Formula  Symmetry  Theory  Unit cell volume [Å³]  Number of formula units Z
Au2ZnGa3  Pn-3m  GGA-PBEsol  220.3  2